Calculated properties

* MgZnO2 (Pmc21), electrons: HSE06 + spin-orbit coupling thermopower at 900 K for a doping level of 1e+18 cm⁻³ -490 μV/K, thermopower at 900 K for a doping level of 1e+19 cm⁻³ -295 μV/K, thermopower at 900 K for a doping level of 1e+20 cm⁻³ -122 μV/K
* wurtzite-derived BeSiN2, holes: HSE06 + spin-orbit coupling thermopower at 900 K for a doping level of 1e+18 cm⁻³ 798 μV/K, thermopower at 900 K for a doping level of 1e+19 cm⁻³ 600 μV/K, thermopower at 900 K for a doping level of 1e+20 cm⁻³ 402 μV/K, thermopower at 900 K for a doping level of 1e+21 cm⁻³ 212 μV/K
* BeSnSb2 (I-42d), electrons: r2SCAN + spin-orbit coupling (remark: The undoped crystal's own electrons and holes change the coefficient by 10 μV/K or more up to 10¹⁹ per cm³ at 300 K, up to 10¹⁹ at 600 K and up to 10²⁰ at 900 K, and the second set's often at heavier doping and lower temperature too. Those values, of which some even have their sign reversed, hang on the gap, and on giving electrons and holes the same relaxation time. r2SCAN usually makes a gap too narrow. HSE06 gives these bands a gap of 0.37 eV) thermopower at 900 K for a doping level of 1e+18 cm⁻³ 3 μV/K, thermopower at 900 K for a doping level of 1e+19 cm⁻³ -33 μV/K, thermopower at 900 K for a doping level of 1e+20 cm⁻³ -163 μV/K, thermopower at 900 K for a doping level of 1e+21 cm⁻³ -97 μV/K
* CaSnTeO6 (P312), holes: r2SCAN + spin-orbit coupling (remark: The holes are so heavy that they may hop rather than move in bands, which the calculation assumes) thermopower at 900 K for a doping level of 1e+18 cm⁻³ 884 μV/K, thermopower at 900 K for a doping level of 1e+19 cm⁻³ 685 μV/K, thermopower at 900 K for a doping level of 1e+20 cm⁻³ 487 μV/K, thermopower at 900 K for a doping level of 1e+21 cm⁻³ 290 μV/K
* ordered CdSnAs1.5P0.5 (C2), holes: HSE06 + spin-orbit coupling thermopower at 900 K for a doping level of 1e+18 cm⁻³ 111 μV/K, thermopower at 900 K for a doping level of 1e+19 cm⁻³ 416 μV/K, thermopower at 900 K for a doping level of 1e+20 cm⁻³ 246 μV/K, thermopower at 900 K for a doping level of 1e+21 cm⁻³ 108 μV/K
* Y3AsO7 (Cmcm), electrons: r2SCAN + spin-orbit coupling thermopower at 900 K for a doping level of 1e+18 cm⁻³ -602 μV/K, thermopower at 900 K for a doping level of 1e+19 cm⁻³ -404 μV/K, thermopower at 900 K for a doping level of 1e+20 cm⁻³ -215 μV/K, thermopower at 900 K for a doping level of 1e+21 cm⁻³ -73 μV/K
* ErBi2O4Br (P4/mmm), electrons: r2SCAN + spin-orbit coupling thermopower at 900 K for a doping level of 1e+18 cm⁻³ -486 μV/K, thermopower at 900 K for a doping level of 1e+19 cm⁻³ -291 μV/K, thermopower at 900 K for a doping level of 1e+20 cm⁻³ -121 μV/K
* CaPdSeO6 (P312), holes: r2SCAN + spin-orbit coupling thermopower at 900 K for a doping level of 1e+18 cm⁻³ 849 μV/K, thermopower at 900 K for a doping level of 1e+19 cm⁻³ 651 μV/K, thermopower at 900 K for a doping level of 1e+20 cm⁻³ 453 μV/K, thermopower at 900 K for a doping level of 1e+21 cm⁻³ 256 μV/K